Calculated properties

α-Al2O3 in R-3c, Ca on Al's site next to Y on Al's site by HSE06 -> binding energy of the complex (energy cost of separating the pair) for Ca_Al^{+1} + Y_Al^{+1} ⇌ (Ca_Al–Y_Al)^{+2} 0.06 eV, binding energy of the complex (energy cost of separating the pair) for Ca_Al^{+1} + Y_Al^{0} ⇌ (Ca_Al–Y_Al)^{+1} 0.15 eV, binding energy of the complex (energy cost of separating the pair) for Ca_Al^{0} + Y_Al^{0} ⇌ (Ca_Al–Y_Al)^{0} 0.26 eV, binding energy of the complex (energy cost of separating the pair) for Ca_Al^{-1} + Y_Al^{0} ⇌ (Ca_Al–Y_Al)^{-1} 0.07 eV
HfZrO4 in Pc, Ta on Hf's site next to Y on Hf's site, an ordered alloy by HSE06 (remark: some electrons of Ta_Hf–Y_Hf(-5) may be the host's own; Ta_Hf–Y_Hf(-5) may not be converged; some electrons of Ta_Hf(-4) may be the host's own) -> binding energy of the complex (energy cost of separating the pair) for Fermi energy at the conduction band edge -0.37 eV
quartz (silica) in P3_221, No. 154, vacant Si site paired with H at an interstitial site (Va_Si–H_i) by HSE06 (remark: v_Si–H_i(-3) may not be converged; v_Si(-4) may not be converged) -> binding energy of the complex (energy cost of separating the pair) for Fermi energy at the conduction band edge 1.20 eV
GaN (gallium nitride), Be atom occupying a Ga lattice site paired with F at an interstitial site (Be_Ga–F_i) by r2SCAN (remark: Be_Ga–F_i can rearrange into a lower defect; F_i can rearrange into a lower defect) -> binding energy of the complex (energy cost of separating the pair) for Be_Ga^{-1} + F_i^{+1} ⇌ (Be_Ga–F_i)^{0} 1.78 eV, binding energy of the complex (energy cost of separating the pair) for Be_Ga^{-1} + F_i^{0} ⇌ (Be_Ga–F_i)^{-1} 0.92 eV, binding energy of the complex (energy cost of separating the pair) for Be_Ga^{-1} + F_i^{-1} ⇌ (Be_Ga–F_i)^{-2} -0.61 eV
InGaZnO4 (IGZO) in P2/m, No. 10, Si atom occupying a Ga lattice site paired with H at an interstitial site (Si_Ga–H_i), an ordered alloy by HSE06 -> binding energy of the complex (energy cost of separating the pair) for Si_Ga^{+1} + H_i^{+1} ⇌ (Si_Ga–H_i)^{+2} -0.14 eV
monoclinic HfO2 in P21/c, Y on Hf's site next to interstitial F by HSE06 (remark: Y_Hf–F_i can rearrange into a lower defect; F_i can rearrange into a lower defect) -> binding energy of the complex (energy cost of separating the pair) for Y_Hf^{-1} + F_i^{-1} ⇌ (Y_Hf–F_i)^{-2} 0.24 eV
quartz-type germanium dioxide, F atom occupying an O lattice site paired with a F atom occupying an O lattice site (F_O–F_O) by HSE06 -> binding energy of the complex (energy cost of separating the pair) for Fermi level at the host's own trapped hole's level -0.36 eV, binding energy of the complex (energy cost of separating the pair) for Fermi energy at mid-gap -0.36 eV, binding energy of the complex (energy cost of separating the pair) for Fermi energy at the conduction band edge -0.38 eV, binding energy of the complex (energy cost of separating the pair) for neutral defects 2.74 eV
3C-silicon carbide in F-43m, No. 216, Al atom occupying a Si lattice site paired with an Al atom occupying a Si lattice site (Al_Si–Al_Si) by HSE06 -> binding energy of the complex (energy cost of separating the pair) for Al_Si^{-1} + Al_Si^{-1} ⇌ (Al_Si–Al_Si)^{-2} -0.47 eV
β-silicon nitride, vacant Si site paired with O at an interstitial site (Va_Si–O_i) by HSE06 (remark: v_Si–O_i can rearrange into a lower defect; v_Si can rearrange into a lower defect) -> binding energy of the complex (energy cost of separating the pair) for Va_Si^{0} + O_i^{+1} + 2 h⁺ ⇌ (Va_Si–O_i)^{+3} 4.51 eV, binding energy of the complex (energy cost of separating the pair) for Va_Si^{-2} + O_i^{-1} ⇌ (Va_Si–O_i)^{-3} 1.05 eV
Si (silicon), substitutional Zn atom paired with Co at an interstitial site (Zn_Si–Co_i) by HSE06 -> binding energy of the complex (energy cost of separating the pair) for Fermi energy at the valence band edge 0.80 eV, binding energy of the complex (energy cost of separating the pair) for Fermi energy at mid-gap 1.24 eV, binding energy of the complex (energy cost of separating the pair) for Fermi energy at the conduction band edge 1.24 eV, binding energy of the complex (energy cost of separating the pair) for neutral defects 1.81 eV
rutile tin dioxide in P4_2/mnm, No. 136, F atom occupying an O lattice site paired with a Ta atom occupying a Sn lattice site (F_O–Ta_Sn) by HSE06 -> binding energy of the complex (energy cost of separating the pair) for Fermi energy at the valence band edge -0.37 eV, binding energy of the complex (energy cost of separating the pair) for Fermi energy at mid-gap -0.37 eV, binding energy of the complex (energy cost of separating the pair) for Fermi energy at the conduction band edge -0.37 eV, binding energy of the complex (energy cost of separating the pair) for neutral defects -0.37 eV